Simulation summary

1. Rh₂ZnSi (space group P4/mmm, no. 123), lattice fixed to that of Rh₂ZnAl: DFT-r2SCAN electrical resistivity at 300 K 15.6 micro-ohm cm
2. GdScGe (space group I4/mmm, no. 139): DFT-PBEsol electrical resistivity at 300 K 75.0 micro-ohm cm
3. CuZr2S4 (space group Fd-3m): DFT-r2SCAN electrical resistivity at 300 K 63.0 micro-ohm cm
4. SrPtSi (space group P2₁3, no. 198): DFT-r2SCAN electrical resistivity at 300 K 23.0 micro-ohm cm
5. ordered Ta₀.₂Nb₀.₈N (space group Amm2, no. 38), lattice fixed to that of TaW₄N₅: DFT-PBEsol (remark: doubtful) electrical resistivity at 300 K 29.7 micro-ohm cm
6. Zr₆Al₂P (space group P-62m, no. 189): DFT-r2SCAN electrical resistivity at 300 K 59.0 micro-ohm cm
7. CuHf₃N₄ (space group Pm-3m, no. 221): DFT-r2SCAN electrical resistivity at 300 K 15.1 micro-ohm cm
8. TbNi₂Al₃ (space group P6/mmm, no. 191): DFT-r2SCAN electrical resistivity at 300 K 19.5 micro-ohm cm
9. Sr₂Pd₃P₃ (space group Immm, no. 71): DFT-r2SCAN electrical resistivity at 300 K 47.0 micro-ohm cm
10. Pm₃CO₂ (space group C2/c, no. 15): DFT-r2SCAN electrical resistivity at 300 K 22.7 micro-ohm cm
11. CaIrAs (space group P213): DFT-r2SCAN electrical resistivity at 300 K 43.5 micro-ohm cm
12. D022 TaGa₃: PBEsol+SOC electrical resistivity at 300 K 38.0 micro-ohm cm
13. CaPdIn2 (space group Cmcm): DFT-r2SCAN electrical resistivity at 300 K 16.0 micro-ohm cm
14. CuPdTe₂ (space group P-3m1, no. 164): DFT-PBEsol electrical resistivity at 300 K 13.6 micro-ohm cm
15. RuCu2Al3 (space group P-3m1): DFT-PBEsol electrical resistivity at 300 K 11.2 micro-ohm cm
16. LaAgSb (space group P6₃/mmc, no. 194): DFT-r2SCAN electrical resistivity at 300 K 131.6 micro-ohm cm
17. NbTiAl₁₀ (space group P312, no. 149): DFT-r2SCAN electrical resistivity at 300 K 64.9 micro-ohm cm
18. padmaite (BiPdSe): DFT-r2SCAN electrical resistivity at 300 K 50.0 micro-ohm cm
19. TiGe (space group Cmcm, no. 63): DFT-r2SCAN electrical resistivity at 300 K 39.0 micro-ohm cm; vs lab value: TiGe (Pnma): resistivity = 152.2 μΩ cm (298 K)
20. Y₃IrAg₂ (space group P-3m1, no. 164): DFT-r2SCAN electrical resistivity at 300 K 20.3 micro-ohm cm
21. AgY₂ (space group P4/mmm, no. 123), lattice fixed to that of MgY₂: DFT-r2SCAN electrical resistivity at 300 K 67.9 micro-ohm cm
22. YSc2O4 (space group Cmcm): DFT-PBEsol electrical resistivity at 300 K 48.0 micro-ohm cm
23. Pt₂Te (space group P6₃/mmc, no. 194): DFT-r2SCAN electrical resistivity at 300 K 15.0 micro-ohm cm
24. Sc3Ru2Au (space group P4/mmm): DFT-r2SCAN (remark: doubtful) electrical resistivity at 300 K 9.7 micro-ohm cm